At the r2SCAN+rVV10 with HSE06 band edges level, the PtAl(110) (P213)/GaSb(110) (F-43m) contact (remark: this method failed a lab check: a barrier's change between two metals on one substrate) shows an electron barrier of 0.41 eV and a hole barrier of 0.21 eV.